DFT results

| crystal | method | remark | electronic dielectric constant | static dielectric constant |
|---|---|---|---|---|
| melt-quenched amorphous Se62S27P11 | r2SCAN+rVV10 | a learned potential made the glass | 6.21 | 8.18 |
| melt-quenched amorphous In0.46Zn0.35Sn0.19O1.42 | r2SCAN+rVV10 | a learned potential made the glass | 4.42 | 15.3 |
| amorphous Zr79Hf21 oxide | r2SCAN+rVV10 | a learned potential made the glass | 4.64 | 23.3 |
| melt-quenched amorphous Si0.63Ca0.37O0.68N0.63 | r2SCAN+rVV10 | a learned potential made the glass | 3.34 | 10.2 |
| melt-quenched amorphous Se40Ge37As23 | r2SCAN+rVV10 | a learned potential made the glass | 11.2 | 18.0 |
| amorphous Si65H22N7C6 at 2.010 g/cm³ | r2SCAN+rVV10 | a learned potential made the glass; the alloy has partly unmixed | 11.0 | 12.5 |
| melt-quenched amorphous SnO2-SiO2-Ga2O3 (molar ratio 73.3:22:4.7) | r2SCAN+rVV10 | a learned potential made the glass | 3.68 | 12.3 |
| melt-quenched amorphous In2O3-Ga2O3-SnO2-ZnO (molar ratio 62.1:10.3:15.5:12.1) | r2SCAN+rVV10 | a learned potential made the glass | 4.35 | 15.5 |
| melt-quenched amorphous SiO1.17N0.55 | r2SCAN+rVV10 | a learned potential made the glass | 2.75 | 5.20 |
| melt-quenched amorphous La2O3-doped Al2O3 (15 mol% La2O3) | r2SCAN+rVV10 | a learned potential made the glass | 3.03 | 11.0 |